Computed values

## Na₄Cr₃UO₁₄ [P1̄, triclinic]
r2SCAN results
bulk over shear modulus: 1.99
longitudinal sound speed: 3.75 km/s
transverse sound speed: 2.06 km/s
mean sound speed: 2.30 km/s
Debye temperature: 281 K
minimum lattice thermal conductivity: 0.74 W/(m K)

## CaPt₂In₃ [Pn3̄m, cubic]
r2SCAN results
remark: metallic, and in good metals electrons carry most of the heat
bulk over shear modulus: 4.60
longitudinal sound speed: 3.42 km/s
transverse sound speed: 1.41 km/s
mean sound speed: 1.59 km/s
Debye temperature: 166 K
minimum lattice thermal conductivity: 0.43 W/(m K)

## CsNa4Cu3F12 [Im-3]
r2SCAN results
remark: metallic, and in good metals electrons carry most of the heat
bulk over shear modulus: 2.38
longitudinal sound speed: 4.23 km/s
transverse sound speed: 2.20 km/s
mean sound speed: 2.46 km/s
Debye temperature: 307 K
minimum lattice thermal conductivity: 0.85 W/(m K)

## Ba₃V₄O₁₃ [C2/c, monoclinic]
r2SCAN results
bulk over shear modulus: 2.95
longitudinal sound speed: 4.04 km/s
transverse sound speed: 1.95 km/s
mean sound speed: 2.19 km/s
Debye temperature: 255 K
minimum lattice thermal conductivity: 0.67 W/(m K)

## La₂Ag₆Zn [P3̄m1, trigonal]
r2SCAN results
remark: metallic, and in good metals electrons carry most of the heat
bulk over shear modulus: 6.29
longitudinal sound speed: 3.25 km/s
transverse sound speed: 1.18 km/s
mean sound speed: 1.34 km/s
Debye temperature: 143 K
minimum lattice thermal conductivity: 0.40 W/(m K)

## Cu₃TiO₄ [P2/m, monoclinic]
r2SCAN+U results
bulk over shear modulus: 3.41
longitudinal sound speed: 6.05 km/s
transverse sound speed: 2.78 km/s
mean sound speed: 3.13 km/s
Debye temperature: 414 K
minimum lattice thermal conductivity: 1.3 W/(m K)

## ZrRh₂ [Pnma, orthorhombic]
r2SCAN results
remark: metallic, and in good metals electrons carry most of the heat
bulk over shear modulus: 3.52
longitudinal sound speed: 5.23 km/s
transverse sound speed: 2.37 km/s
mean sound speed: 2.68 km/s
Debye temperature: 316 K
minimum lattice thermal conductivity: 0.87 W/(m K)

## CaLa₄Se₅ [I4/m, tetragonal]
r2SCAN+rVV10 results
remark: metallic, and in good metals electrons carry most of the heat
bulk over shear modulus: 1.96
longitudinal sound speed: 4.48 km/s
transverse sound speed: 2.47 km/s
mean sound speed: 2.75 km/s
Debye temperature: 271 K
minimum lattice thermal conductivity: 0.57 W/(m K)

## ScZrFeSi2 [C2/m]
r2SCAN results
remark: metallic, and in good metals electrons carry most of the heat
bulk over shear modulus: 1.47
longitudinal sound speed: 6.96 km/s
transverse sound speed: 4.15 km/s
mean sound speed: 4.59 km/s
Debye temperature: 538 K
minimum lattice thermal conductivity: 1.3 W/(m K)

## Ba₃Fe₂GaO₉ [P3̄m1, trigonal]
r2SCAN+U results
remark: metallic, and in good metals electrons carry most of the heat
bulk over shear modulus: 1.68
longitudinal sound speed: 6.24 km/s
transverse sound speed: 3.60 km/s
mean sound speed: 3.99 km/s
Debye temperature: 513 K
minimum lattice thermal conductivity: 1.4 W/(m K)

## BaSiP₂ [C2/c, monoclinic]
r2SCAN+rVV10 results
bulk over shear modulus: 1.77
longitudinal sound speed: 5.24 km/s
transverse sound speed: 2.98 km/s
mean sound speed: 3.31 km/s
Debye temperature: 339 K
minimum lattice thermal conductivity: 0.74 W/(m K)

## MgP₄O₆Cl₁₀ [P1̄, triclinic]
r2SCAN+rVV10 results
bulk over shear modulus: 2.19
longitudinal sound speed: 2.80 km/s
transverse sound speed: 1.49 km/s
mean sound speed: 1.66 km/s
Debye temperature: 176 K
minimum lattice thermal conductivity: 0.41 W/(m K)

## Ta6NbMo [Cmmm]
r2SCAN results
remark: metallic, and in good metals electrons carry most of the heat
bulk over shear modulus: 3.39
longitudinal sound speed: 4.38 km/s
transverse sound speed: 2.01 km/s
mean sound speed: 2.27 km/s
Debye temperature: 259 K
minimum lattice thermal conductivity: 0.69 W/(m K)

## YAg₄Ga₂ [Cmmm, orthorhombic]
r2SCAN results
remark: metallic, and in good metals electrons carry most of the heat
bulk over shear modulus: 4.15
longitudinal sound speed: 3.84 km/s
transverse sound speed: 1.64 km/s
mean sound speed: 1.85 km/s
Debye temperature: 207 K
minimum lattice thermal conductivity: 0.56 W/(m K)

## Fe₂Ni₉Sn [P4/mmm, tetragonal]
r2SCAN results
remark: metallic, and in good metals electrons carry most of the heat
bulk over shear modulus: 2.08
longitudinal sound speed: 5.98 km/s
transverse sound speed: 3.24 km/s
mean sound speed: 3.61 km/s
Debye temperature: 477 K
minimum lattice thermal conductivity: 1.4 W/(m K)

## MgCoP [Pnma, orthorhombic]
r2SCAN results
remark: metallic, and in good metals electrons carry most of the heat
bulk over shear modulus: 1.61
longitudinal sound speed: 7.05 km/s
transverse sound speed: 4.11 km/s
mean sound speed: 4.56 km/s
Debye temperature: 577 K
minimum lattice thermal conductivity: 1.5 W/(m K)